First-principles data

[constrained RPA (on r2SCAN's bands without spin)] SrNbSe3 (space group Pnma): Hund's coupling J in the frontier d bands by constrained RPA = 0.20 eV, ratio of the cost of moving an electron between two ions to its orbitals' spread by hopping = 0.46, ratio U/W of the frontier d bands by constrained RPA = 0.63, repulsion U in the frontier d bands by constrained RPA = 1.3 eV